[DFT (r2SCAN)] La(H2PO2)3 (space group P-1): energy above the convex hull = 48 meV per atom, E_coh = 4.43 eV atom⁻¹, crystal density = 2.84 g cm⁻³
[DFT (r2SCAN)] intermetallic La2MgCu2 (space group P4/mbm): closest Cu–Cu contact distance = 2.67 angstrom, distance between the nearest lanthanum and copper atoms = 3.05 angstrom, distance between the nearest magnesium and copper atoms = 3.19 angstrom
[r2SCAN+U] CrIrF6 (space group R-3): B/G ratio = 1.52, longitudinal sound velocity = 4.05 km/s, transverse sound velocity = 2.40 km/s, average sound speed v_avg = 2.66 km/s, ΘD = 347 K, minimum lattice thermal conductivity = 0.95 W/m·K
[DFT (r2SCAN)] vanadium nitride V32N3 (space group P2/m): distance between the nearest vanadium and nitrogen atoms = 1.91 angstrom, closest V–V contact distance = 2.47 angstrom
[r2SCAN + SOC] sodium silver antimonide Na2AgSb (space group Cmcm), conduction electrons (remark: The undoped crystal's own electrons and holes change the coefficient by 10 μV/K or more up to 10¹⁸ per cm³ at 900 K, and the second set's often at heavier doping and lower temperature too. Those values hang on the gap, and on giving electrons and holes the same relaxation time. r2SCAN usually makes a gap too narrow. HSE06 gives these bands a gap of 0.99 eV): maximum PF/τ at room temperature with a Seebeck coefficient of at least 100 μV/K in magnitude = 7.7 ×10¹⁰ W/(m K² s)
[hybrid DFT (HSE06)] ordered In0.8Ga0.2As0.2Sb0.8 (space group R3m), neutral native As interstitial, periodic cell with 30 atoms (remark: doubtful: a missing or small moment may come from starting with too little spin, or none): density of states N(E) averaged over approximately EF ± 0.4 eV = 0.097 states/eV per atom
[r2SCAN+U] Ba2Cu4Te4O11Cl4 (space group P-1): theoretical lowest direct bandgap = 1.26 eV, theoretical Eg^SOC = 1.22 eV
[r2SCAN+U] barium manganese fluoride BaMn2F6 (space group P-31m): formation energy = -3.35 eV atom⁻¹
[DFT (r2SCAN)] LiCa2C3H (space group P4/mbm), (110) surface, ending in half a plane of Li2H2 over Ca, from the bulk band edges: surface electron affinity = 0.30 eV
[DFT (r2SCAN)] intermetallic ErBe13 (space group Fm-3c): formation energy = -0.20 eV atom⁻¹
[r2SCAN shifted to the HSE06 gap] SrLaCuGaO5 (space group Cm): direct absorption onset at α = 1 μm⁻¹ = 3.70 eV, theoretical blueshift of the absorption onset from the bandgap = 0.68 eV, direct absorption onset at α = 10 μm⁻¹ = 3.78 eV, linear absorption coefficient (direct transitions, 589 nm) = 0.00 per μm, ideal PCE at 0.5 μm absorber thickness (direct transitions only) = 0.4 %
[r2SCAN + SOC] copper magnesium indium sulfide Cu2MgIn2S5 (space group Cm) (remark: The undoped crystal's own electrons and holes change the coefficient by 10 μV/K or more up to 10¹⁹ per cm³ at 600 K and up to 10¹⁹ at 900 K, and the second set's often at heavier doping and lower temperature too. Those values, of which some even have their sign reversed, hang on the gap, and on giving electrons and holes the same relaxation time. r2SCAN usually makes a gap too narrow): undoped electrical conductivity over relaxation time at room temperature = 0.00077 ×10¹⁸ per Ω m s, undoped electrical conductivity over relaxation time at 600 K = 0.096 ×10¹⁸ per Ω m s, undoped electrical conductivity over relaxation time at 900 K = 0.58 ×10¹⁸ per Ω m s
[DFT (r2SCAN)] ordered CdS0.6Se0.4 (space group Cm), (010) surface plane, slab thickness = 8.4 Å: ⟨dNN⟩ = 2.518 angstrom, distance between the top and bottom atomic planes of the slab = 6.923 angstrom, shortest interatomic contact = 2.471 angstrom
[PBEsol on HSE06 bands] TeO3 (space group R-3c), electrons: carrier drift mobility in the a direction at room temperature = 84 cm²/(V s), c-axis drift mobility (300 K) = 110 cm²/(V s)
[DFT (LDA)] intermetallic TaCuGa2 (space group P4/mmm), Hf replacing Ta, sublattice concentration 1/8: density of states N(E) averaged over approximately EF ± 0.4 eV = 0.239 states/eV per atom
[DFT (r2SCAN)] gallium titanium nitride GaTi4N3 (space group P63/mmc): temperature coefficient of resistivity at room temperature = 0.45 % per K, ρ(77 K) = 3.3 μΩ·cm, electrical resistivity ρ at room temperature of a 8 nm wire oriented along the most favourable of the three axes = 100 μΩ·cm, electronic mean free path λ at room temperature weighted by contribution to the current = 11 nm, τ_Drude (300 K) = 36 fs, κel at room temperature from the Wiedemann–Franz relation = 15 W/m·K
[r2SCAN+rVV10] rubidium potassium cadmium antimonide Rb2K2CdSb2 (space group R-3m): volume = 46.6 Å3/atom
[r2SCAN+rVV10] Sn4OSe3 (space group Pmn21): effective electron mass in the b direction = 0.25 m_e, electron effective mass me* along the a direction = 1.4 m_e, electron mass parallel to the c-axis = 3.5 m_e
[r2SCAN+rVV10] non-crystalline Ti0.54Nb0.4Hf0.06O2.2 (remark: a learned potential made the glass): specific heat capacity in the harmonic approximation at 500 K = 0.645 J/g·K, specific heat capacity in the harmonic approximation at 600 K = 0.669 J/g·K
[DFT (LDA)] elemental manganese (space group Cmcm), neutral interstitial H atom, periodic cell with 24 atoms: density of states N(E) averaged over approximately EF ± 0.4 eV = 1.244 states/eV per atom
[DFT-PBEsol] platinum germanide Pt2Ge (space group I4/mmm), neutral Ge monovacancy, periodic cell with 24 atoms: density of states N(E) averaged over approximately EF ± 0.4 eV = 0.363 states/eV per atom
[r2SCAN+U] NiTeO4 (space group Imma), at 300 K: phonon frequency at 50% of cumulative κ_lat (grain size 100 nm) = 84 1/cm, phonon frequency at 90% of cumulative κ_lat (grain size 100 nm) = 189 1/cm
[DFT (LDA)] strontium lead selenide SrPbSe2 (space group P4/mmm), (110) surface plane, slab thickness = 12.3 Å (remark: doubtful: it includes the strain energy of another functional's geometry): surface energy = 0.30 J/m²
[r2SCAN+U+rVV10] Rb2MnBrCl5 (space group I4mm): 4p orbital population per Rb atom (occupied states) = 6.0, normalized first moment of the occupied Rb 4p projected density of states about the VBM = -8.76 eV, 3d orbital population per Mn atom (occupied states) = 5.1, normalized first moment of the occupied Mn 3d projected density of states about the VBM = -4.03 eV, 4p orbital population per Br atom (occupied states) = 5.4, normalized first moment of the occupied Br 4p projected density of states about the VBM = -1.33 eV
[DFT (r2SCAN)] K8MnGa4Al3O16(OH)4 (space group P1): net spin moment = 0.00 μB/atom
[N12] intermetallic TaRuFeIn (space group F-43m): B0 = 223 GPa
[r2SCAN+U+rVV10] Bi2MnCl8 (space group C2/m): theoretical lowest direct bandgap = 2.82 eV, theoretical Eg^SOC = 1.98 eV
[r2SCAN+rVV10] monoclinic TaAs2(20-1) on triclinic HfZrO4(101) [baddeleyite (-101)] (remark: this method failed a lab check: work of separation): work of separation (WoS) = 1.31 J/m²
[r2SCAN+rVV10] francium sodium chloride Fr4NaCl5 (space group R-3m): 3p orbital population per Cl atom (occupied states) = 5.8, normalized first moment of the occupied Cl 3p projected density of states about the VBM = -0.54 eV
[DFT (r2SCAN)] Ca2Rh3Au (space group R-3m): average Bader volume per Ca atom = 13.0 Å3, average Bader volume per Rh atom = 20.5 Å3, average Bader volume per Au atom = 22.5 Å3
[r2SCAN0] InScGe2O7 (space group C2), lattice fixed to that of YScGe2O7: theoretical band-gap energy = 5.63 eV
[DD-RSH-CAM] C13H11Br2N2Sb (space group Cm), at a pressure of 4 GPa: theoretical direct gap Eg,dir = 3.912 eV